Pd2W (Immm) | optB88-vdW | volume of the conventional unit cell 91.43 Å³ | number of formula units Z 2
MnFePdNi9 (P4mm) | GGA-PBEsol | cell volume (Z = 1) 132.0 Å³
AlGaS3 (Cm) | PET-OMAD-S (machine-learned potential) | unit cell volume (20 atoms) 375.4 Å³
LiFeHfO4 (I-4m2) | SevenNet-0 (machine-learned potential) | conventional cell volume 163.8 Å³ | number of formula units Z 2